Computed values

With r2SCAN meta-GGA, we obtain for triclinic Ni₂PdSe₄ [P-1] a hull distance of 39 meV/atom, a cohesive energy of 3.69 eV/atom, a N(E_F) of 0.54 per eV per atom, a bare Sommerfeld coefficient of 8.96 mJ/(mol K²) and a calculated density of 6.98 g/cc. With r2SCAN meta-GGA, we obtain for tetragonal NiIrSb [P4/nmm] a hull distance of 258 meV/atom, a cohesive energy of 4.74 eV/atom, a N(E_F) of 0.12 per eV per atom, a bare Sommerfeld coefficient of 0.87 mJ/(mol K²), a calculated density of 13.35 g/cc and a ΔH_f (incl. SOC) of 0.060 eV/atom. Calculations on orthorhombic LaRh₅As₂ [Immm] with r2SCAN meta-GGA yield a hull distance of 11 meV/atom, a cohesive energy of 5.32 eV/atom, a N(E_F) of 0.56 per eV per atom, a bare Sommerfeld coefficient of 10.56 mJ/(mol K²) and a calculated density of 9.97 g/cc. Calculations on trigonal La₃Bi₂S [P-3m1] with r2SCAN+rVV10 yield a hull distance of 55 meV/atom, a cohesive energy of 5.11 eV/atom, a N(E_F) of 0.38 per eV per atom, a bare Sommerfeld coefficient of 5.34 mJ/(mol K²), a calculated density of 7.41 g/cc and a ΔH_f (incl. SOC) of -1.629 eV/atom.